Simulation summary

Cu2Se2Tl (P-3m1, No. 164) by PET-MAD corrected by r²SCAN+rVV10, by thermodynamic integration → Tm 684 K, heat of fusion by a potential corrected by DFT 44.5 kJ/mol, ΔV/V on melting (DFT-corrected MLIP) 4.5 %
B3C4Y4 (P-1, No. 2) by PET-MAD corrected by r²SCAN+rVV10, by thermodynamic integration → Tm 1912 K, heat of fusion by a potential corrected by DFT 245 kJ/mol, ΔV/V on melting (DFT-corrected MLIP) 8.2 %